Calculations on a (100)-oriented surface of Cs1 Se1 Te2 Tl1 Zr1 (P2_1/c, monoclinic) with r²SCAN yield a surface ionization energy of 4.36 eV.